Compound & Space group & Method & Result \\
\hline
C13H13F3O2 & P-1 & r2SCAN+rVV10 & mean Bader charge on carbon atoms 0.25 e; mean Bader charge on hydrogen atoms 0.09 e; mean Bader charge on oxygen atoms -1.20 e; mean Bader charge on fluorine atoms -0.68 e \\
Mg2TiO4 & Pbam & r²SCAN & mean Bader charge on magnesium atoms 1.75 e; mean Bader charge on titanium atoms 2.36 e; mean Bader charge on oxygen atoms -1.47 e \\
Ti$_{4}$IrS$_{8}$ & C2/m & r²SCAN & mean Bader charge on titanium atoms 1.75 e; mean Bader charge on iridium atoms 0.54 e; mean Bader charge on sulfur atoms -0.94 e \\
NiMnFeS$_{3}$ & P2$_{1}$/m & r2SCAN+rVV10 & mean Bader charge on nickel atoms 0.40 e; mean Bader charge on manganese atoms 1.14 e; mean Bader charge on iron atoms 0.91 e; mean Bader charge on sulfur atoms -0.82 e \\